Computed values

Within DFT-HSE06, the Cr_Zn defect in YZnAsO [#129] is found to have a (0/1−) defect level above the top of the valence band of 0.69 eV and a (0/1−) defect level below the bottom of the conduction band of 1.10 eV.
Within DFT-HSE06, the S_Sn defect in Ga4SnS7 [#7] is found to have a (2+/1+) defect level above the top of the valence band of 0.08 eV, a (2+/1+) defect level below the bottom of the conduction band of 3.16 eV, a (1+/0) defect level above the top of the valence band of 0.27 eV, a (1+/0) defect level below the bottom of the conduction band of 2.97 eV, a (0/2−) defect level above the top of the valence band of 1.68 eV and a (0/2−) defect level below the bottom of the conduction band of 1.56 eV.
Within DFT-HSE06, the N_O defect in Ca2PdO4 [#55] (site 4g at 0.21 0.05 0) is found to have a (0/1−) defect level above the top of the valence band of 1.88 eV and a (0/1−) defect level below the bottom of the conduction band of 0.56 eV.
Within r2SCAN with HSE06 band edges, Mn on Y's site in cubic Y2O3 [Ia-3] (site 8a at 0 0 0) is found to have a (1+/0) defect level above the top of the valence band of 2.47 eV, a (1+/0) defect level below the bottom of the conduction band of 3.19 eV, a (0/1−) defect level above the top of the valence band of 3.06 eV and a (0/1−) defect level below the bottom of the conduction band of 2.60 eV.